Calculated properties

We ran HSE06 on ordered ZnS₀.₅Se₀.₅ (space group I-42d, tetragonal) and found that its minimum optical phonon frequency ω_min at the Γ point (imaginary modes negative) is 80.36 cm-1.
When Y₃MgPd₂CuAl₂ (space group Amm2, orthorhombic) is calculated with r2SCAN, the intraband plasma frequency is 4.05 eV, the RMS Fermi velocity is 4.59 ×10⁵ m/s, the interconnect figure of merit ρλ is 14.7 ×10⁻¹⁶ Ω m², the smallest principal plasma frequency is 3.15 eV, the ω_p,max is 5.32 eV and the ρλ product along the best axis is 9.10 ×10⁻¹⁶ Ω m².